1. cubic perovskite barium iridium trioxide: HSEsol volume of the conventional unit cell (Z = 1) 62.70 Å³, volume per atom 12.54 Å³
2. cubic aluminium nitride (space group F-43m, #216): PET-OMAD-S (machine-learned potential) volume of the conventional unit cell (8 atoms) 83.97 Å³, volume per atom 10.50 Å³
3. monoclinic ScGa$_2$In$_3$N$_6$ (space group C2/m, #12): MACE-MPA-0 (machine-learned potential) conventional cell volume 279.7 Å³, number of formula units Z 2, volume per atom 11.65 Å³
4. FeRu (space group Pm-3m): DFT-PBEsol cell volume 24.94 Å³, number of formula units Z 1, volume per atom 12.47 Å³
5. monoclinic CsTlCl$_2$ (space group Pm, #6): DFT (r2SCAN) volume of the unit cell 144.4 Å³, number of atoms in the cell 4
6. cubic BaCaTiZrO$_6$ (space group F-43m, #216): TPSS unit cell volume 533.6 Å³, number of formula units Z 4, volume per atom 13.34 Å³
7. Al7PAs2Sb4 (space group R3m): PET-MAD-S 1.6 (machine-learned potential) unit-cell volume (hexagonal axes, Z = 3) 1101 Å³, volume per atom 26.22 Å³
8. SrLaAuTe3 (space group P21/m): r²SCAN+rVV10 volume of the unit cell 398.6 Å³, number of atoms in the cell 12
9. trigonal InGaNAs (space group P3m1, #156): DFT (LDA) cell volume (4 atoms) 74.26 Å³, volume per atom 18.57 Å³
10. Ru2ULa4 (space group C2/c, #15): DFT (r2SCAN) volume of the conventional unit cell (Z = 4) 807.5 Å³, volume per atom 28.84 Å³
11. cubic Sr$_3$CaO$_4$ (space group Pm-3m, #221): DFT (r2SCAN) conventional cell volume (8 atoms) 132.0 Å³
12. V16N17 (space group P-6m2): DFT (r2SCAN) volume of the unit cell (Z = 1) 279.8 Å³, volume per atom 8.480 Å³